First-principles data

With r2SCAN+rVV10, we obtain for Tl2SnCl4F2 (C2/m, No. 12) a cell volume V (18 atoms) of 436.3 Å³.

Calculations on Al2SnI6 (R3, No. 146) with rev-vdW-DF2 yield a cell volume V (hexagonal axes) of 1091 Å³, a number of formula units Z of 3 and a volume per atom of 40.40 Å³.

Calculations on NbMo2Mn6Si3 (C2/m) with HSE06 yield a volume of the conventional unit cell (Z = 2) of 284.8 Å³.

With PET-OMat-S (machine-learned potential), we obtain for SrMg2Cd2 (I4/mmm, No. 139) a unit cell volume of 280.0 Å³, a number of formula units Z of 2 and a volume per atom of 28.00 Å³.

Calculations on Na2VF6 (P-31m, No. 162) with r2SCAN+U yield a conventional cell volume (Z = 1) of 113.0 Å³.

With SevenNet-0 (machine-learned potential), we obtain for Ta3Si (I4/mmm, No. 139) a unit cell volume of 136.1 Å³ and a number of formula units Z of 2.

With r2SCAN, we obtain for Nb4Mn3Ge (I4/mmm, No. 139) a volume of the conventional unit cell of 258.9 Å³ and a number of formula units Z of 2.

With vdW-DF2, we obtain for B20 iron germanide a volume of the conventional unit cell of 114.8 Å³ and a number of formula units Z of 4.

With GAM, we obtain for NbPt2 (Immm, No. 71) a conventional cell volume of 96.85 Å³ and a number of formula units Z of 2.

Calculations on Nb3AsP2 (P-6m2) with PBEsol yield a volume of the unit cell (6 atoms) of 96.51 Å³.

With PBE, we obtain for SnGe2Se3 (Cm, No. 8) a cell volume V (Z = 2) of 300.8 Å³.

With r2SCAN, we obtain for Ga5Al3As8 (R3m) a unit cell volume (hexagonal axes, 48 atoms) of 1095 Å³.

Calculations on TaWAl (Fmm2) with HISS yield a volume of the conventional unit cell of 585.5 Å³ and a number of formula units Z of 12.

With vdW-DF3-opt2, we obtain for CsNaCd2Sb2 (P-3m1, No. 164) a unit cell volume of 192.3 Å³, a number of formula units Z of 1 and a volume per atom of 32.06 Å³.

Calculations on Sr2Au5Al3 (Ibam, No. 72) with r2SCAN yield a conventional cell volume of 862.8 Å³ and a number of atoms in the cell of 40.

With SevenNet-0 (machine-learned potential), we obtain for monoclinic hafnium oxide (P21/c, No. 14) a volume of the conventional unit cell (12 atoms) of 139.6 Å³ and a volume per atom of 11.63 Å³.

Calculations on Sr2ZnInN (P21/m, No. 11) with r2SCAN+rVV10 yield a volume of the unit cell (10 atoms) of 253.4 Å³.

With r2SCAN0, we obtain for PKU-5 (Al4B6O15) a volume of the unit cell (hexagonal axes) of 721.5 Å³ and a number of formula units Z of 3.

With PBE, we obtain for HfMg2B6 (R-3m, No. 166) a volume of the conventional unit cell (hexagonal axes) of 263.9 Å³ and a number of atoms in the cell of 27.

Calculations on CsBe3Si5P9 (P2221, No. 17) with r2SCAN+rVV10 yield a cell volume (36 atoms) of 670.7 Å³.

With PBEsol, we obtain for MgPb4Se5 (Immm, No. 71) a conventional cell volume of 538.5 Å³ and a number of atoms in the cell of 20.

With r2SCAN+rVV10, we obtain for PbBi22TcAs8Se24 (P1, No. 1) a volume of the unit cell (56 atoms) of 1655 Å³.

Calculations on Nd28C2O41 (P-3, No. 147) with r2SCAN yield a unit-cell volume (71 atoms) of 1105 Å³.

Calculations on ZrZn2Ge (I4/mmm, No. 139) with MS-PBEl yield a volume of the conventional unit cell of 137.3 Å³, a number of atoms in the cell of 8 and a volume per atom of 17.17 Å³.